DFT results

Calculations on Pt3Ni4 (R3) with EAM (force field) yield a unit-cell volume (hexagonal axes, 21 atoms) of 257.7 Å³.
Calculations on BaSrGa2As2 (Pm) with MACE-MPA-0 (machine-learned potential) yield a cell volume V of 165.3 Å³ and a number of atoms in the cell of 6.
With r²SCAN, we obtain for BaCuGa (No. 198) a unit cell volume (Z = 4) of 307.8 Å³.
Calculations on Sc₅Si₂Sb₂ (No. 64) with r²SCAN yield a cell volume (Z = 4) of 774.4 Å³.
With r²SCAN, we obtain for CuMn₂IO₆ (No. 146) a unit cell volume (hexagonal axes, 30 atoms) of 343.9 Å³.
Calculations on W4Nb3Mo (Cm) with GGA-PBEsol yield a volume of the unit cell (Z = 2) of 259.3 Å³ and a volume per atom of 16.21 Å³.
Calculations on Cr₅Ta₃N₄ (No. 99) with r²SCAN yield a conventional cell volume of 131.5 Å³ and a number of formula units Z of 1.
Calculations on MgSiN₂ (No. 8) with r²SCAN yield a unit cell volume of 169.7 Å³ and a number of formula units Z of 4.